Simulation summary

crystal, space group, theory, result
Li2CuO2, No. 15, SevenNet-0 (machine-learned potential), unit cell volume (20 atoms) 214.5 Å³
Ba4Li3AgP4, No. 44, r2SCAN+rVV10, unit cell volume (Z = 2) 610.3 Å³
In3NAsSb, Cm, MS1, unit cell volume (12 atoms) 311.2 Å³; volume per atom 25.93 Å³
ordered Cd0.75Hg0.25Te0.75S0.25, No. 8, SevenNet-l3i5 (machine-learned potential), unit cell volume 542.7 Å³; number of atoms in the cell 16